DFT results

We ran r2SCAN+rVV10 on In5GaCl8 (space group F-43m, no. 216) and found that its unit-cell volume is 1903 Å³, its number of formula units Z is 4 and its volume per atom is 33.99 Å³.
When Cs2Sc5SbS10 (space group Pm, no. 6) is calculated with r2SCAN+rVV10, the unit-cell volume (Z = 1) is 435.8 Å³.
We ran PBEsol on NaIn3 (space group Pm-3m, no. 221) and found that its unit-cell volume (Z = 1) is 98.92 Å³ and its volume per atom is 24.73 Å³.
When LaCoH6 (space group R-3m, no. 166) is calculated with r²SCAN, the unit-cell volume (hexagonal axes) is 202.3 Å³ and the number of atoms in the cell is 24.
We ran r²SCAN on Y2Ge3 (space group Immm) and found that its unit-cell volume is 218.3 Å³ and its number of atoms in the cell is 10.
We ran rVV10 on hafnium triselenide (HfSe3) (space group P21/m, no. 11) and found that its unit-cell volume (8 atoms) is 195.4 Å³.
We ran MS0 on CaGd2InS (space group P4/mmm, no. 123) (remark: not the ground state) and found that its unit-cell volume is 145.2 Å³ and its number of atoms in the cell is 5.
We ran r2SCAN+SOC on YZr3 (space group P63/mmc, no. 194) and found that its unit-cell volume is 203.0 Å³ and its number of atoms in the cell is 8.
When YSc2N3 (space group P-3m1, no. 164) is calculated with PET-OMat-S (machine-learned potential), the unit-cell volume is 75.48 Å³ and the number of formula units Z is 1.
We ran r2SCAN+rVV10 on ytterbium(II) chloride (YbCl2) (space group P-3m1, no. 164) and found that its unit-cell volume is 78.46 Å³ and its number of atoms in the cell is 3.
When copper (Cu) (space group Fm-3m, no. 225) is calculated with LDA, the unit-cell volume (4 atoms) is 43.89 Å³ and the volume per atom is 10.97 Å³.
When YMg2Si2 (space group P4/mmm, no. 123) is calculated with r²SCAN, the unit-cell volume is 100.8 Å³ and the number of formula units Z is 1.